First-principles data

orthorhombic Ti₂BiO in #63 by r2SCAN -> unit-cell volume (Z = 4) 285.1 Å³